{"compound": "ordered AgAl0.5Ga0.5S0.5Te1.5", "space_group": "P1, triclinic", "method": "PET-OMAD-S (machine-learned potential)", "conventional cell volume (8 atoms) [Å³]": 218.9}